DFT results

According to r²SCAN with HSE06's shift, amorphous S$_{0.31}$Sb$_{0.29}$Te$_{0.22}$Ge$_{0.18}$ (remark: a learned potential made the glass; this method failed a lab check: Tauc gap, between like materials) has a calculated band gap energy by the Tauc method of 0.821 eV.
At the r²SCAN level, ScZr5Rh6 (space group Cmmm) shows a formation energy of -0.84 eV atom⁻¹.
At the r²SCAN level, Bi$_2$MgO$_4$ (space group C2/m, No. 12) shows an electric field gradient V$_{zz}$ at Bi of -60.5 ×10²¹ V/m², a Bi-site field-gradient asymmetry parameter of 0.37, an unsigned quadrupole coupling constant (QCC) of Bi of 618 MHz, a highest Bi NQR frequency of 102 MHz, an electric field gradient V$_{zz}$ at Mg of -2.12 ×10²¹ V/m² and a Mg-site field-gradient asymmetry parameter of 0.76.
At the HSE level, carbon incorporated on the oxygen sublattice (CO) in cubic Y$_2$O$_3$ (space group Ia$\bar{3}$, No. 206) (remark: further charges may be stable) shows an E(3+/4+) - E$_{VBM}$ of 2.57 eV, an E$_{CBM}$ - E(3+/4+) of 3.08 eV, an E(2+/3+) - E$_{VBM}$ of 2.61 eV, an E$_{CBM}$ - E(2+/3+) of 3.04 eV, an E(0/2+) - E$_{VBM}$ of 3.08 eV and an E$_{CBM}$ - E(0/2+) of 2.57 eV.
At the the study of a defect (r²SCAN+rVV10, against HSE06's band edges) level, phosphorus incorporated on the sulfur sublattice (PS) in HgCd$_2$S$_3$ (space group Cc, No. 9) shows a defect formation enthalpy at mid-gap E$_F$ under the growth conditions most favourable to the defect of 1.62 eV.
At the LDA level, Co3AgAl4 (space group P3m1) shows a near-Fermi-level density of states (DOS, window half-width ≈ 0.2 eV) of 0.874 states/eV per atom, a spin polarization P close to the Fermi level of -38.37 % and a maximum local spin moment of 1.334 Bohr magnetons.
At the r²SCAN+rVV10 with HSE06 band edges level, hexagonal Pt$_2$B(0001)/rhombohedral LiTaO$_3$(11$\bar{2}$0) (remark: this method failed a lab check: a barrier's change between two metals on one substrate) shows an E$_c$ − E$_F$ at the interface of 1.58 eV and an E$_F$ − E$_v$ at the interface of 3.67 eV.
At the r²SCAN level, Rb$_2$SbF$_5$ (space group Cmcm, No. 63) shows a highest LO frequency of the IR-active modes of 559 cm-1.
According to r²SCAN+rVV10, In3SnSe4 (space group I4/mmm) has a nearest-neighbour In–Se distance of 2.92 Å and a nearest-neighbour Sn–Se distance of 2.93 Å.
At the r²SCAN+rVV10 with HSE06 band edges level, the hexagonal BaAgP(10$\bar{1}$0)/stannite Cu$_2$CdGeTe$_4$(001) heterojunction shows a valence band offset ΔE$_v$ (positive if lower in the substrate) of 0.20 eV and a conduction band offset ΔE$_c$ (positive if lower in the substrate) of 0.40 eV.
According to r²SCAN+rVV10, Pb3Bi2Te6 (space group R-3m) has an energy above the ground-state hull of 4 meV atom⁻¹, a cohesive energy of the solid of 3.06 eV atom⁻¹, a ρ$_{calc}$ of 7.89 g cm⁻³ and a formation energy per atom including spin-orbit coupling of -0.303 eV atom⁻¹.
According to HSE, MgVO2 (space group C2/m) (+2% uniaxial strain along [100], other dimensions held) has a nearest-neighbor distance averaged over all atoms of 2.119 Å, a min. Mg–1NN distance of 2.103 Å and a distance from Mg to its farthest first-shell neighbor of 2.109 Å.
At the r²SCAN level, FeRhIr$_4$ (space group Pmmm, No. 47) shows an elastic shear modulus of 170 GPa, a modulus of elasticity of 433 GPa, a Poisson's coefficient ν of 0.27, a ρ$_{calc}$ of 18.6 g cm⁻³, an inverse volume compressibility of 315 GPa and a universal anisotropic index of 0.41.
At the MS2 level, ScInS$_2$ (space group R$\bar{3}$m, No. 166) (remark: doubtful: it includes the strain energy of another functional's geometry) shows a formation energy of -1.41 eV atom⁻¹.
According to r²SCAN, SrNi$_4$Zn$_8$ (space group I4/mmm, No. 139) has a mean atoms-in-molecules (AIM) basin volume for Sr of 16.4 Å³, a mean atoms-in-molecules (AIM) basin volume for Ni of 13.8 Å³ and a mean atoms-in-molecules (AIM) basin volume for Zn of 14.2 Å³.
According to HSE06 + spin-orbit coupling, holes in Zn2Ta2O7 (space group C2/m) has a thermoelectric power (TEP) at 900 K with doping of 1e+18 per cubic centimetre of 832 uV/K, a thermoelectric power (TEP) at 900 K with doping of 1e+19 per cubic centimetre of 634 uV/K, a thermoelectric power (TEP) at 900 K with doping of 1e+20 per cubic centimetre of 435 uV/K and a thermoelectric power (TEP) at 900 K with doping of 1e+21 per cubic centimetre of 239 uV/K.
At the r²SCAN+rVV10 level, BaSr$_2$InO (space group P4/mmm, No. 123) shows an ω$_p$ of 2.00 eV, a Fermi-surface rms average of v$_F$ of 2.89 ×10⁵ m/s, a resistivity–mean free path product (ρλ) of 40.4 ×10⁻¹⁶ Ω m², a min. plasma freq. of 1.92 eV, a largest principal plasma frequency of 2.04 eV and an electrical resistivity times electron mean free path (ρ·λ) for transport along the best axis of 36.7 ×10⁻¹⁶ Ω m².
According to HSE, NaRb$_2$TlCl$_6$ (space group R$\bar{3}$, No. 148) has a calculated band-gap energy of 3.30 eV.
According to r²SCAN, Sr2EuCu2NbO8 (space group I4/mcm) has a nearest-neighbour Cu–O distance of 1.94 Å, a nearest-neighbour Nb–O distance of 1.95 Å, a nearest-neighbour Eu–O distance of 2.44 Å and a nearest-neighbour Sr–O distance of 2.72 Å.
According to r²SCAN+rVV10, Ba$_5$Sb$_2$P (space group C2/c, No. 15) has a bulk modulus of 27 GPa.
According to r²SCAN, Ba$_3$SrPd$_2$O$_6$ (space group C2, No. 5) has a formation energy of -2.25 eV atom⁻¹.
At the r²SCAN level, Zr$_2$TcAl$_3$ (space group P6$_3$/mmc, No. 194) shows an average vacancy-set energy of 2.56 eV.
According to r²SCAN, B2 RuSi (111) (terminated by half a plane of Ru, with Si beneath) has a work function of 4.65 eV.
According to r²SCAN, MnFe (space group Pm$\bar{3}$m, No. 221) has a calculated band-gap energy of 0.00 eV.
At the r²SCAN level, Ti$_5$FeRh$_6$ (space group Immm, No. 71) shows a Ti 3d electron count per atom (filled states) of 2.8, an occupied Ti 3d band center relative to the Fermi level of -2.69 eV, a Fe 3d electron count per atom (filled states) of 6.6, an occupied Fe 3d band center relative to the Fermi level of -2.83 eV, a Rh 4d electron count per atom (filled states) of 8.3 and an occupied Rh 4d band center relative to the Fermi level of -3.33 eV.
According to r²SCAN+rVV10, PdTi$_2$S$_6$ (space group P$\bar{1}$, No. 2) (absolute temperature 300 K) has a κ-weighted median phonon group velocity for transport along the most conductive direction of 3.0 km s⁻¹ and a median τ of heat-carrying phonons along the κ$_{max}$ direction of 7.8 ps.
At the LDA level, B$_3$GaN$_4$ (space group P3m1, No. 156) shows a volume per atom of 7.0 Å^3/atom.
According to r²SCAN, Mg$_7$Zr (space group I4/mmm, No. 139) has an ω$_p$ of 3.63 eV, a Fermi-surface rms average of v$_F$ of 5.07 ×10⁵ m/s, a resistivity–mean free path product (ρλ) of 20.3 ×10⁻¹⁶ Ω m², a min. plasma freq. of 3.09 eV, a largest principal plasma frequency of 3.87 eV and an electrical resistivity times electron mean free path (ρ·λ) for transport along the best axis of 18.0 ×10⁻¹⁶ Ω m².
At the r²SCAN+U level, Co$_2$V$_2$O$_7$ (space group C2/m, No. 12) shows an electron mass 12° off the [10$\bar{1}$] direction of 2.3 m_e, an electron mass 3° off the [101] direction of 4.2 m_e and an electron effective mass m$_e$* along the b direction of 9.3 m_e.
Experiment gives Na3LiTi2Si4O14·2H2O (C2/c) a density of 2.824 g/cm³ (lintisite, calculated from X-ray cell). According to r²SCAN, Na$_3$LiTi$_2$Si$_4$O$_{14}$·2H$_2$O (space group C2/c, No. 15) has an energy above the ground-state hull of 0.0 meV atom⁻¹, a cohesive energy of the solid of 5.47 eV atom⁻¹ and a ρ$_{calc}$ of 2.85 g cm⁻³.
At the MS2 level, AuAsSe (space group Cm) shows a near-Fermi-level density of states (DOS, window half-width ≈ 0.2 eV) of 0.297 states/eV per atom.
According to HSE06 + spin-orbit coupling, n-type carriers in ordered Ba$_{0.2}$Ca$_{0.8}$Se (space group C2/m, No. 12) has a thermoelectric power (TEP) at 600 K with doping of 1e+18 per cubic centimetre of -580 uV/K, a thermoelectric power (TEP) at 600 K with doping of 1e+19 per cubic centimetre of -382 uV/K, a thermoelectric power (TEP) at 600 K with doping of 1e+20 per cubic centimetre of -195 uV/K and a thermoelectric power (TEP) at 600 K with doping of 1e+21 per cubic centimetre of -55 uV/K.